DFT results

BaCaMn2Ge2 (space group P4/nmm)
functional: DFT-r2SCAN
unit-cell volume: 290.5 Å³
number of formula units Z: 2

monoclinic Nb3Se5Cl7 (space group No. 11)
functional: DFT-PBEsol
cell volume (Z = 2): 777.0 Å³

rhombohedral CsKSr2Cl6 (space group No. 146)
functional: r2SCAN+rVV10
unit cell volume (hexagonal axes): 1016 Å³
number of atoms in the cell: 30

tetragonal CdZnGeS4 (space group No. 82)
functional: DFT (LDA)
unit cell volume: 289.8 Å³
number of formula units Z: 2

Cs3La3Si2Cl4 (space group Cc)
functional: DFT-r2SCAN
unit cell volume (48 atoms): 1848 Å³

cubic NaCdP (space group No. 216)
functional: DFT-HSE06
cell volume V: 260.1 Å³
number of formula units Z: 4

tetragonal calcium metaplumbate (space group No. 140)
functional: DFT-r2SCAN
cell volume: 282.3 Å³
number of atoms in the cell: 20
volume per atom: 14.11 Å³

tetragonal Rb2Br3ClF2 (space group No. 99)
functional: DFT-r2SCAN
volume of the unit cell (Z = 1): 231.0 Å³